* GeMnNbRu (F-43m): r2SCAN Bader partial charge averaged over Nb sites 1.14 e, Bader partial charge averaged over Mn sites -0.01 e, Bader partial charge averaged over Ru sites -0.93 e, Bader partial charge averaged over Ge sites -0.20 e
* BaO8P2Y (C2/m): r2SCAN Bader partial charge averaged over Ba sites 1.70 e, Bader partial charge averaged over Y sites 2.37 e, Bader partial charge averaged over P sites 3.88 e, Bader partial charge averaged over O sites -1.48 e
* Sc4RhGa12 (Im-3m): r2SCAN Bader partial charge averaged over Sc sites 1.48 e, Bader partial charge averaged over Rh sites -1.05 e, Bader partial charge averaged over Ga sites -0.40 e
* As4ClFrO6 (P6/mmm): r²SCAN+rVV10 Bader partial charge averaged over Fr sites 0.93 e, Bader partial charge averaged over As sites 1.78 e, Bader partial charge averaged over O sites -1.21 e, Bader partial charge averaged over Cl sites -0.76 e
* Au2Mg7Pt2 (Imm2): r2SCAN Bader partial charge averaged over Mg sites 1.55 e, Bader partial charge averaged over Pt sites -3.29 e, Bader partial charge averaged over Au sites -2.15 e
* Al3Si (Pm-3m): r2SCAN Bader partial charge averaged over Al sites 0.56 e, Bader partial charge averaged over Si sites -1.68 e
* Fe2LaNi3 (P6/mmm): r2SCAN Bader partial charge averaged over La sites 1.41 e, Bader partial charge averaged over Fe sites 0.10 e, Bader partial charge averaged over Ni sites -0.54 e
* SmTe2Tl (R-3m): r²SCAN+rVV10 Bader partial charge averaged over Tl sites 0.50 e, Bader partial charge averaged over Sm sites 1.74 e, Bader partial charge averaged over Te sites -1.12 e
* AuPdZn2 (P4/mmm): r2SCAN Bader partial charge averaged over Pd sites -0.41 e, Bader partial charge averaged over Au sites -0.67 e, Bader partial charge averaged over Zn sites 0.54 e
* CsH3Ni (P63/mmc): r2SCAN Bader partial charge averaged over Cs sites 0.78 e, Bader partial charge averaged over Ni sites 0.43 e, Bader partial charge averaged over H sites -0.40 e
* La2SnTe (C2/c): r²SCAN+rVV10 Bader partial charge averaged over La sites 1.53 e, Bader partial charge averaged over Sn sites -1.72 e, Bader partial charge averaged over Te sites -1.34 e
* AlNbZr (I4/mmm): r2SCAN Bader partial charge averaged over Zr sites 1.15 e, Bader partial charge averaged over Nb sites -0.08 e, Bader partial charge averaged over Al sites -1.07 e